Computed values

| crystal | symmetry | theory | result |
|---|---|---|---|
| orthorhombic VBiCaO5 | Pbca, orthorhombic | r²SCAN | volume of the conventional unit cell (64 atoms) 949.8 Å³ |
| monoclinic TiS3 | P21/m, monoclinic | DFT-LDA | volume of the conventional unit cell 138.1 Å³; number of formula units Z 2 |
| rhombohedral Ga5P4Bi | R3m, rhombohedral | r²SCAN | volume of the conventional unit cell (hexagonal axes) 669.2 Å³; number of atoms in the cell 30 |
| monoclinic AlCuSrS3 | P21/m, monoclinic | r²SCAN | volume of the conventional unit cell (Z = 2) 232.8 Å³ |
| Ni9Ga7 | Pm-3m | r²SCAN | volume of the conventional unit cell 187.2 Å³; number of atoms in the cell 16; volume per atom 11.70 Å³ |
| AgMnS2 | Cm | r²SCAN | volume of the conventional unit cell 149.7 Å³; number of formula units Z 2 |
| tetragonal AuRuNb2 | I4/mmm, tetragonal | r²SCAN | volume of the conventional unit cell 130.6 Å³; number of formula units Z 2 |
| tetragonal Ga2SrSe4 | I422, tetragonal | GGA-PBEsol | volume of the conventional unit cell 362.5 Å³; number of atoms in the cell 14; volume per atom 25.89 Å³ |
| tetragonal CdNa2F4 | I-42d, tetragonal | r²SCAN | volume of the conventional unit cell 334.3 Å³; number of atoms in the cell 28; volume per atom 11.94 Å³ |
| rhombohedral Zn | R-3m, rhombohedral | PBEsol+D3(BJ) | volume of the conventional unit cell (hexagonal axes, 3 atoms) 40.28 Å³ |
| rhombohedral TlCdAsSe | R3m, rhombohedral | GGA-PBEsol | volume of the conventional unit cell (hexagonal axes, 12 atoms) 351.7 Å³ |
| hexagonal PbTaSe2 | P-6m2, hexagonal | GGA-PBE | volume of the conventional unit cell (Z = 1) 99.77 Å³ |